| Compound | Symmetry | Case | Functional | Remark | Result |
|---|---|---|---|---|---|
| CuTiPSe5 | P-1 | interstitial H | HSE06 | - | transition level above valence band (+1/0) 0.43 eV; transition level below conduction band (+1/0) 0.50 eV |
| Cd3ZnSSe2Te | Cm | uniaxial strain ε = +3% along [010] | r2SCAN | - | lowest optical phonon at the zone centre (negative if imaginary) 34.17 cm⁻¹ |
| GeSe2O6 | P2_1/c | neutral vacancy on the Se sublattice, Se-rich growth conditions | r2SCAN | - | formation energy 5.2 eV |
| Sn2CsBr5 | I4/mcm | electron transport | r2SCAN + spin-orbit coupling | - | Seebeck coefficient at 300 K (doping 1e+18 per cm³) -484 μV/K; Seebeck coefficient at 300 K (doping 1e+19 per cm³) -286 μV/K; Seebeck coefficient at 300 K (doping 1e+20 per cm³) -98 μV/K; Seebeck coefficient at 300 K (doping 1e+21 per cm³) -53 μV/K |
| AlIn3ScN5 | R3m | uniaxial strain ε = +1% along [1-100] | HSE06 | without LO-TO splitting | highest zone-center phonon frequency 753 cm-1 |
| Nb2Ta4C3P3 | C2/c | - | r2SCAN | - | formation energy -0.9 eV/atom |
| FeRhAl2 | P4/mmm | - | MACE-MPA-0 (machine-learned potential) | - | formation energy -0.7 eV/atom |
| PtCoV | Cmcm | - | r2SCAN + spin-orbit coupling | - | orbital moments (spins along b, Co) 0.075 μB; orbital moments (spins along c, V) -0.012 μB |
| CsKH2Br4 | I422 | - | PBEsol | - | volume 31 Å³/atom |
| Sc2SiS | R-3m | - | r2SCAN + spin-orbit coupling | The undoped crystal's own electrons and holes change the coefficient by 10 μV/K or more up to 10²¹ per cm³ at 300 K, up to 10²¹ at 600 K and up to 10²¹ at 900 K, and the second set's often at heavier doping and lower temperature too. Those values, of which some even have their sign reversed, hang on the overlap, and on giving electrons and holes the same relaxation time. r2SCAN can close a real gap. HSE06 gives these bands no gap | undoped Seebeck coefficient (300 K) -5 μV/K; undoped Seebeck coefficient (600 K) -11 μV/K; undoped Seebeck coefficient (900 K) -16 μV/K |
| zinc-blende GeSi | - | - | HSE06+D3 | - | volume 21 Å³/atom |
| KNO3 | R3m | - | r2SCAN | - | largest longitudinal e 0.29 C/m²; largest longitudinal d 26.0 pC/N; largest shear d 27.2 pC/N; size of hydrostatic d 17.9 pC/N; largest longitudinal g 637 mV m/N; largest thickness coupling k2 14.1 % |
| orthorhombic OsAs2 (101) covered by δ-NbN (100) | - | - | r2SCAN+rVV10 | this method failed a lab check: work of separation | work of separation 2.42 J/m² |
| Ag10Pd2Ba | Fmmm | - | r2SCAN | - | resistivity times mean free path along worst axis 18.6 ×10⁻¹⁶ Ω m² |
| Sn15GeO32 | Fmmm | - | r2SCANh | - | net magnetic moment 0.0 μB/atom |
| CaIn3Sn2 | Cmmm | - | r2SCAN | - | states at Fermi level with spin-orbit coupling 0.54 per eV per atom |